crystal	symmetry	method	remark	result
La2Y2In2O	I4/mmm, #139	optB86b-vdW	-	unit-cell volume (14 atoms) 374.5 Å³
HfZr2N4	Pnma, #62	HSE06 hybrid DFT	-	unit-cell volume (Z = 4) 325.4 Å³
Hf3WN	Cmcm, #63	r2SCAN+rVV10	-	unit-cell volume (20 atoms) 332.6 Å³
PtS	P42/mmc, #131	DFT (PBE)	-	unit-cell volume 76.36 Å³; number of atoms in the cell 4
Co6Ni2SiGe3	Pm	r2SCAN meta-GGA	-	unit-cell volume 134.2 Å³; number of atoms in the cell 12
La2Pd7Al12	P-6, #174	r2SCAN meta-GGA	-	unit-cell volume (Z = 1) 361.2 Å³
filled skutterudite UPt4Ge12	-	r2SCAN meta-GGA	-	unit-cell volume 641.9 Å³; number of formula units Z 2
Pd12AlSn3	P4/mmm, #123	r2SCAN meta-GGA	-	unit-cell volume (Z = 1) 250.4 Å³
Ba2SrPbPt2O6	Cm, #8	HSE06 hybrid DFT	-	unit-cell volume 396.9 Å³; number of atoms in the cell 24
PbBi2Te2Se2	P2/m, #10	r2SCAN+rVV10	-	unit-cell volume 449.6 Å³; number of atoms in the cell 14
BaCaLa6Cu4N8	Amm2	r2SCAN meta-GGA	-	unit-cell volume 704.0 Å³; number of formula units Z 2; volume per atom 17.60 Å³
CsHg	R-3m, #166	r2SCAN+rVV10	-	unit-cell volume (hexagonal axes) 657.6 Å³; number of atoms in the cell 12; volume per atom 54.80 Å³
BiNbO4	R3, #146	SCAN	-	unit-cell volume (hexagonal axes, Z = 9) 1072 Å³; volume per atom 19.86 Å³
Ta2Ni	I4/mmm	PET-OMat-S (machine-learned potential)	-	unit-cell volume 94.16 Å³; number of formula units Z 2; volume per atom 15.69 Å³
Ho3Gd2Mn15	R-3m, #166	PBE+U	-	unit-cell volume (hexagonal axes, Z = 3) 1043 Å³; volume per atom 17.39 Å³
SnCl2F	I4/mmm, #139	r2SCAN meta-GGA	-	unit-cell volume 473.8 Å³; number of formula units Z 4; volume per atom 29.61 Å³
Hg5ZnS3Se3	P3m1, #156	DFT (PBEsol)	-	unit-cell volume 313.5 Å³; number of atoms in the cell 12
La2Ru2Zn	Immm, #71	r2SCAN meta-GGA	-	unit-cell volume 213.8 Å³; number of atoms in the cell 10; volume per atom 21.38 Å³
Na2ZrTeO6	R-3, #148	r2SCAN meta-GGA	-	unit-cell volume (hexagonal axes, Z = 3) 359.4 Å³
Cs3PdF6	P4/mnc, #128	r2SCAN meta-GGA	-	unit-cell volume (20 atoms) 431.8 Å³
RhH2	Fm-3m, #225	r2SCAN+rVV10	-	unit-cell volume (12 atoms) 80.40 Å³
V2SnGeH2	Pmm2, #25	DFT (PBEsol)	-	unit-cell volume 67.97 Å³; number of formula units Z 1
Cu3Ag	P63/mmc, #194	MS-PBEl	-	unit-cell volume (Z = 2) 102.8 Å³
ZnAsI	Cmcm, #63	rVV10	-	unit-cell volume (12 atoms) 363.2 Å³
NiPd3Au2Sn8	Pm, #6	r2SCAN meta-GGA	-	unit-cell volume 300.1 Å³; number of formula units Z 1
LaSc2In3	P4/mmm	r2SCAN+SOC	-	unit-cell volume 150.0 Å³; number of formula units Z 1
PbNi2V2O8	I41cd, #110	r2SCAN+U	-	unit-cell volume 1263 Å³; number of atoms in the cell 104
Ca2TiMnO6	P4/mmm, #123	RPBE	not the ground state	unit-cell volume 115.4 Å³; number of formula units Z 1
MgIn2TiO6	R3	MACE-MPA-0 (machine-learned potential)	-	unit-cell volume (hexagonal axes) 353.4 Å³; number of atoms in the cell 30
TiTa2W3N6	P3m1	DFT (PBEsol)	-	unit-cell volume (Z = 1) 121.8 Å³
LaBiAl2O6	R3, #146	HSE06 hybrid DFT	-	unit-cell volume (hexagonal axes) 326.4 Å³; number of atoms in the cell 30
Al2ZrO5	Pbam, #55	r2SCAN meta-GGA	-	unit-cell volume (16 atoms) 203.8 Å³